First-principles data

| Crystal | Symmetry | Method | Remark | Result |
|---|---|---|---|---|
| Ba3AlN3 | P63/m | r2SCAN meta-GGA | - | total magnetic moment per formula unit 0.00 μB |
| Ag3Au5S4 | R-3m | DFT (PBEsol) | - | magnetic moment per formula unit 0.00 μB |
| HfTi2AlN | Cmcm, #63 | r2SCAN meta-GGA | - | net magnetic moment 0.00 μB per formula unit |
| KH4ClF4 | P2, #3 | r2SCAN+rVV10 | - | net magnetic moment 0.00 μB per formula unit |
| Na3As7 | R3m, #160 | r2SCAN+rVV10 | - | net magnetisation per formula unit 0.00 μ_B |
| Ca2InN | Cmcm, #63 | r2SCAN+rVV10 | - | net magnetic moment 0.00 μB per formula unit |
| TlAg2GaSe4 | I-4, #82 | r2SCAN+rVV10 | - | net moment 0.00 μB/formula unit |
| Mn3HgTe4 | R3m, #160 | HSE06 hybrid DFT | not the ground state | total magnetic moment per formula unit 15.00 μB |
| Co5Si | Cmmm, #65 | r2SCAN meta-GGA | - | total spin moment per formula unit 8.33 μB |
| Sr2Co2O5 | Ima2, #46 | PBE0 | in its own antiferromagnetic order | total spin moment 0.00 μB per formula unit |
| CrSn3P4 | R-3m, #166 | r2SCAN+rVV10 | the magnetic order is undecided | total spin moment 3.64 μB per formula unit |
| RbC4N5 | P21/c | r2SCAN meta-GGA | - | magnetic moment per formula unit 0.00 μB |
| CaSbS2F | Pca21 | r2SCAN+rVV10 | - | magnetic moment 0.00 μB/formula unit |
| Cu8SiS6 | Pmn2_1, #31 | r2SCANh | - | net moment 0.00 μB/formula unit |
| Cr4Mn4Ge7 | I4/mmm | DFT (PBE) | another spin order may be lower | net magnetic moment 17.34 μB per formula unit |
| CoVTe2 | P-3m1, #164 | r2SCAN meta-GGA | - | magnetic moment 4.0 μB per formula unit |
| V2MoO6 | P-31m | PBEsol+U | another spin order may be lower | net moment 4.00 μB/formula unit |
| Hf6Zr3N | Cmc2_1, #36 | r2SCAN+rVV10 | - | total magnetic moment per formula unit 0.00 μB |
| Sc2MnRu2Sn | P-3m1, #164 | DFT (PBEsol) | another spin order may be lower | net magnetic moment 2.76 μB per formula unit |
| hafnium monochloride | R-3m, #166 | r2SCAN+D4 | - | net magnetisation per formula unit 0.00 μ_B |
| K2ZnCl4 | P21 | DFT (PBE) | - | total spin moment per formula unit 0.00 μB |
| Mn2FeSi | I4/mmm | WC | doubtful | net magnetisation per formula unit 2.03 μ_B |
| Sr2CrCoO6 | P4/mmm, #123 | WC | another spin order may be lower | net moment per formula unit 3.17 μB |
| TbPd3Au4 | P4222 | r2SCAN meta-GGA | 4f moments left out | magnetic moment per formula unit 0.00 μB |
| Gd3Pt4Si4 | Immm, #71 | r2SCAN meta-GGA | the magnetic order is undecided | total spin moment per formula unit 0.00 μB |
| Na2Mg3Pb2 | Ibam, #72 | r2SCAN meta-GGA | - | net magnetic moment 0.00 μB per formula unit |
| double perovskite Mn2FeSbO6 | - | r2SCAN+U | - | net magnetic moment 0.00 μB per formula unit |
| YHf2NbO8 | Cm, #8 | r2SCAN meta-GGA | - | net moment per formula unit 0.00 μB |
| Zr2FeZn3 | P6_3/mmc, #194 | DFT (PBEsol) | another spin order may be lower | total spin moment per formula unit 0.89 μB |
| Cu4MnSi2S7 | C2, #5 | DFT (PBEsol) | other calculations of this phase find no net moment | magnetic moment 5.00 μB/formula unit |
| Cr8Rh | I4/mmm, #139 | r2SCAN meta-GGA | - | magnetic moment per formula unit 0.00 μB |
| Zn3F7 | Pmmm, #47 | DFT (PBEsol) | - | net moment 0.00 μB/formula unit |